Crystal & Space group & Case & Method & Mean width of the phonons, as a share of their frequency, in r2SCAN+U at 300 K [%] & Share of the lattice thermal conductivity that is tunnelling between modes at 300 K by the Boltzmann equation in r2SCAN+U [%] \\
\hline
Ti₅V₂O₁₃ & P-1, #2 & temperature: 300 & Boltzmann equation in r2SCAN+U & 4.1 & 33.19 \\